Computed values

PBEsol+U predicts that cubic double perovskite Sr2MnMoO6 (remark: other calculations of this phase find no net moment) has a net moment of 4.97 μB/formula unit. vdW-DF-cx gives LaOS (space group Cmce) a net moment of 0.00 μB/formula unit.